Computed values

With GGA-PBEsol, we obtain for the molybdenum vanadium carbide MoVC (P3m1, no. 156) (lattice parameters set to TaVC values) a compression modulus of 183 GPa.

Calculations on intermetallic CuNiMnIn (P4/nmm, no. 129) (SL with (m, n) = (1, 1)) with PET-OMat-S (machine-learned potential) yield a compression modulus of 118 GPa.